Computed values

We ran r²SCAN+U+rVV10 on Ba₂MnCl₆ (space group P2₁/c) and found that its electric field gradient (EFG) Vzz at barium nuclei is 3.73 ×10²¹ V/m², its EFG asymmetry parameter η at the Ba site is 0.83, its Ba quadrupolar coupling constant CQ (absolute value) is 21.3 MHz, its Ba NQR frequency ν_NQR (highest line) is 11.8 MHz, its electric field gradient (EFG) Vzz at manganese nuclei is 2.28 ×10²¹ V/m² and its EFG asymmetry parameter η at the Mn site is 0.78.
Experimentally, SiC (4H, P63mc) has a defect level above the valence band of 647 meV (for B, acceptor, cubic site, photoluminescence). Experimentally, SiC (6H, P63mc) has a defect level above the valence band of 700 meV, or 0.7 eV (for B, acceptor). We ran HSE06 on B incorporated on the Si sublattice in 10H-SiC (space group P3m1) (Wyckoff position 1b at (1/3, 2/3, 0.1)) and found that its (−1/0) level relative to the valence band maximum is 0.40 eV and its (−1/0) level's depth below the conduction band minimum is 2.50 eV.
We ran r²SCAN+D4 on half-Heusler TiCoSb (space group F-43m) and found that its bulk elastic modulus is 158 GPa.
We ran r2SCAN on Ge-I (300 K) and found that its median heat-carrier MFP is 290 nm, its median group speed of heat-conducting phonon modes is 2.8 km s⁻¹ and its median lifetime of heat-carrying phonons is 99 ps.
As measured, PbP2O6 (amorphous) has a density of 5 g/cm³ (melt-quenched glass). When PbP₂O₆ (space group P2₁/c) is calculated with r2SCAN, the energy above the convex hull is 0.0 meV atom⁻¹, the E_coh per atom is 5.15 eV per atom, the density is 4.74 g/cm^3 and the heat of formation with spin-orbit effects included is -2.146 eV per atom.
We ran PBEsol on Y₃ScPt₄ (space group P4/mmm) and found that its Hill shear modulus is 42.55 GPa, its Young's modulus (Voigt–Reuss–Hill average) is 115.0 GPa, its C11 is 175.7 GPa, its C12 is 105.2 GPa, its C13 is 100.3 GPa and its C33 is 195.7 GPa.
When the ScAl₃/AlGaAs₂ (001) contact is calculated with r2SCAN, the areal energy density of the interface is 0.35 J/m^2.
When the 237Np Mössbauer spectrum of Na₃Li₂NpO₆ (space group C2/m) is calculated with r2SCAN, the δIS (Np, rel. to NpAl₂) is -84 mm/s, the neptunium nuclear quadrupole coupling e²Qq is 28.38 mm/s, the electric field gradient (EFG) Vzz at neptunium nuclei is 14.5 ×10²¹ V/m² and the EFG asymmetry parameter η at the Np site is 0.48.